Computed values

Formula; Symmetry; Case; Theory; Remark; Result
AgBSe2; C2/c; -; PBEsol; -; mean atomic volume 21 Å³ per atom
PtGeSeS₂; C2/m; -; r²SCAN+rVV10 shifted to the HSE06 gap; -; "real part of the refractive index at 589 nm with the electric field 4° off the a axis 2.95; refractive index (589 nm, nearly ⊥ ab plane) 3.16; real part of the refractive index for E ∥ b at 589 nm 3.20"
InCo₂Y; Pmma; -; r2SCAN; -; mass per unit volume 7.35 g/cm^3
TiAlCsO₄; Pna2₁; gap: G0W0; the Bethe-Salpeter equation (on r²SCAN's bands); -; "Bethe-Salpeter binding energy Eb of the first singlet exciton 2.430 eV; first bright exciton energy above S1 379 meV; offset above S1 of the lowest singlet exciton that is not optically dark 5 meV; total oscillator strength of the lowest bright exciton 0.23 per nm³; first bright exciton's oscillator strength in its most strongly absorbed polarisation 0.7 per nm³; energy of the lowest singlet exciton relative to the lowest triplet 214.1 meV"
AlSm₂Ge₃; Pnma; -; r2SCAN; -; "elongation of the Wulff shape 1.11; flatness of the minimum-surface-energy crystal shape 1.18; fraction of the Wulff shape covered by the predominant {hkl} family 20 %; Wulff-averaged surface energy 0.92 J/m2; formation energy E_f of 5 nm NPs -0.588 eV/atom; sphericity of the equilibrium crystal shape 0.95"
RhLiP₂O₇; P2₁; -; r²SCAN shifted to the HSE06 gap; -; "photon energy at which the direct absorption coefficient reaches 1 μm⁻¹ 3.71 eV; calculated optical absorption onset relative to Eg 0.13 eV; photon energy at which the direct absorption coefficient reaches 10 μm⁻¹ 4.11 eV; α at 589 nm (direct transitions only) 0.00 per μm; ideal solar cell efficiency η (thickness L = 0.5 μm, direct absorption) 0.5 %"
Ag₂MgGeS₄; P4̄2m; -; PET-OMat-S (machine-learned potential); -; minimum optical phonon frequency ω_min at the Γ point (imaginary modes negative) 30.36 cm-1
Pd₅Ca₂Ge₂; P4/mmm; -; r2SCAN; -; "ħω_p 4.35 eV; rms Fermi velocity ⟨v_F²⟩^(1/2) 5.00 ×10⁵ m/s; interconnect figure of merit ρλ 15.0 ×10⁻¹⁶ Ω m²; minimum plasma energy ħω_p 4.28 eV; largest intraband plasma frequency 4.48 eV; electrical resistivity times electron mean free path (ρ·λ) for transport along the best axis 14.8 ×10⁻¹⁶ Ω m²"
AuLiI₆; P1̄; -; r²SCAN+rVV10; -; "energy above the hull (EAH) 30 meV atom⁻¹; cohesive energy (E_coh) 2.12 eV/atom; mass per unit volume 4.86 g/cm^3; formation energy with SOC -0.340 eV/atom"
ZnAuLa₄; Pnma; -; r2SCAN; -; "electron occupation of the 5d subshell per lanthanum atom 2.4; centre of gravity of the occupied La 5d states with respect to the Fermi energy -1.26 eV; electron occupation of the 4f subshell per lanthanum atom 0.1; centre of gravity of the occupied La 4f states with respect to the Fermi energy -1.13 eV; electron occupation of the 5d subshell per gold atom 9.5; centre of gravity of the occupied Au 5d states with respect to the Fermi energy -4.93 eV"
PtCa₄; I4₁/amd; -; r2SCAN; -; ΔHf -0.5 eV/atom
VRu3Ga2; P4/mmm; -; r2SCAN; -; mean ε2 over 800–2500 nm (interband only, no Drude term) 21
TlGdTe₂; R3̄m; -; mBEEF; -; highest spin moment of any atom 6.857 μB
InZn; P6₃/mmc; -; r2SCAN; metallic, and in good metals electrons carry most of the heat; "Pugh's ductility index (B/G) 2.72; longitudinal wave velocity 3.40 km/s; transverse wave speed cT 1.69 km/s; average speed of sound 1.90 km/s; T_Debye 205 K; κL,min 0.49 W/mK"
FeMnTi₂; P4/mmm; -; r2SCAN; -; "mean net atomic charge of Ti from Bader analysis 1.20 e; mean net atomic charge of Mn from Bader analysis -1.06 e; mean net atomic charge of Fe from Bader analysis -1.35 e"
Al₂Au₇Mg; I4/mmm; -; r2SCAN; -; calculated energy band gap 0.0 eV
CaYMn2O6; Pmn21; -; HSE06; -; calculated spin-resolved band gap (one channel) 4.65 eV
AlPt₂Sc; Fm3̄m; -; r2SCAN; -; "CIE 1976 lightness 78; CIE a* 14; color parameter b* 30; CIE 1976 a,b chroma 33"
Zr11VO24; Pmm2; -; r²SCAN+U; -; "effective density of states for holes at T = 300 K 7.6e+20 cm^-3; valence-band separation Ev1 − Ev2 within the VBM spin channel 1.27 eV; energy offset to the valence-band maximum of the other spin channel 1.25 eV"
W₅V₅Si₆; Amm2; -; r2SCAN; -; "shortest V–V bond length 2.41 Å; shortest V–Si bond length 2.48 Å; shortest W–Si bond length 2.51 Å"
orthorhombic black phosphorus; -; CB electrons; r²SCAN with spin–orbit coupling; The undoped crystal's own electrons and holes change the coefficient by 10 μV/K or more up to 10¹⁹ per cm³ at 300 K, up to 10¹⁹ at 600 K and up to 10²⁰ at 900 K, and the second set's often at heavier doping and lower temperature too. Those values hang on the gap, and on giving electrons and holes the same relaxation time. r2SCAN can close a real gap. HSE06 gives these bands a gap of 0.41 eV; "Seebeck coefficient S at T = 600 K and doping concentration 1e+18 cm⁻³ -28 μV/K; Seebeck coefficient S at T = 600 K and doping concentration 1e+19 cm⁻³ -101 μV/K; Seebeck coefficient S at T = 600 K and doping concentration 1e+20 cm⁻³ -154 μV/K; Seebeck coefficient S at T = 600 K and doping concentration 1e+21 cm⁻³ -78 μV/K"
In₆ZnAs₄Se₄(110) slab; F4̄3m; -; r²SCAN+rVV10; -; specific surface energy 0.7 J/m2
In₄Au₃; C2/m; neutral Auᵢ, supercell of 28 atoms; r2SCAN; -; N(E) within ~0.4 eV of EF 0.328 states/eV per atom
AlAc₃Te₆; P2₁2₁2; -; r2SCAN; -; "mass per unit volume 6.84 g/cm^3; formation energy with respect to competing phases 19 meV atom⁻¹; cohesive energy (E_coh) 4.34 eV/atom"